Calculated properties

Ir2RhCr [Amm2] / DFT (r2SCAN) / volume 14 Å³ per atom